First-principles data

formula & symmetry & method & result \\
\hline
Au4NCl & I-4m2, tetragonal & GGA-PBEsol & unit cell volume (12 atoms) 214.1 Å³ \\
Sn2GeC & P3m1 & SevenNet-l3i5 (machine-learned potential) & conventional cell volume 91.32 Å³; number of atoms in the cell 4 \\
Sc4Pt3In & R-3m, rhombohedral & r2SCAN+rVV10 & cell volume V (hexagonal axes, 24 atoms) 445.6 Å³ \\
NbZr2Te3SSe2 & Cm, monoclinic & optB88-vdW & volume of the unit cell (Z = 2) 485.4 Å³ \\
Ni2Ga2Ge & P-3m1, trigonal & r²SCAN & unit cell volume (Z = 2) 137.7 Å³; volume per atom 13.77 Å³ \\
M-YTaO4 & C2/c, monoclinic & r²SCAN & unit cell volume 294.5 Å³; number of formula units Z 4; volume per atom 12.27 Å³ \\
K3CoO4 & I-42m, tetragonal & r²SCAN & cell volume (Z = 2) 287.7 Å³ \\
HgSbP & Cm, monoclinic & r2SCAN+D3(BJ) & conventional cell volume (Z = 2) 167.9 Å³ \\
NaZnAs & P4/nmm, tetragonal & GGA-PBEsol & unit cell volume 119.7 Å³; number of formula units Z 2 \\
LiCaTiWO6 & R3, rhombohedral & r2SCAN+rVV10 & conventional cell volume (hexagonal axes) 328.5 Å³; number of formula units Z 3 \\
cubic SrHfO3 & Pm-3m & GGA-PBEsol & unit cell volume (5 atoms) 68.72 Å³; volume per atom 13.74 Å³ \\
Cu2ZnGe2 & P3m1 & r²SCAN & volume of the conventional unit cell (Z = 15) 1237 Å³ \\